{"compound": "tetragonal Ag6AuGa", "space_group": "P4/mmm, #123", "method": "DFT-r2SCAN", "D(EF) with spin-orbit interaction [per eV per atom]": 0.25}
{"compound": "rhombohedral Sr2Pt3Cu", "space_group": "R-3m, #166", "method": "DFT-r2SCAN", "D(EF) with spin-orbit interaction [per eV per atom]": 0.53}
{"compound": "Ca5AgAu2", "space_group": "I4/mcm", "method": "DFT-r2SCAN", "D(EF) with spin-orbit interaction [per eV per atom]": 0.60}
{"compound": "CaAuSi", "space_group": "C2/m", "method": "DFT-r2SCAN", "D(EF) with spin-orbit interaction [per eV per atom]": 0.36}
{"compound": "tetragonal HfRh2Ag", "space_group": "P4/mmm, #123", "method": "DFT-r2SCAN", "D(EF) with spin-orbit interaction [per eV per atom]": 0.84}
{"compound": "rhombohedral CaLaMg2Au4", "space_group": "R-3m, #166", "method": "DFT-r2SCAN", "D(EF) with spin-orbit interaction [per eV per atom]": 0.46}
{"compound": "tetragonal Ba2MgGa4Sn3", "space_group": "P-4m2, #115", "method": "DFT-r2SCAN", "D(EF) with spin-orbit interaction [per eV per atom]": 0.34}
{"compound": "monoclinic Hf2ZrNi2Pd2As4", "space_group": "Pm, #6", "method": "DFT-r2SCAN", "D(EF) with spin-orbit interaction [per eV per atom]": 0.11}
{"compound": "triclinic Mg2In6Sn", "space_group": "P-1, #2", "method": "DFT-r2SCAN", "D(EF) with spin-orbit interaction [per eV per atom]": 0.40}
{"compound": "CoNi2Pt3", "space_group": "Cmmm", "method": "DFT-r2SCAN", "D(EF) with spin-orbit interaction [per eV per atom]": 0.94, "cohesive energy with SOC [eV atom⁻¹]": 4.99}
{"compound": "hexagonal CsThSe2", "space_group": "P63/mmc, #194", "method": "r²SCAN+rVV10", "D(EF) with spin-orbit interaction [per eV per atom]": 0.67}
{"compound": "tetragonal La2PtZn4Ga3", "space_group": "P-4m2, #115", "method": "DFT-r2SCAN", "D(EF) with spin-orbit interaction [per eV per atom]": 0.52}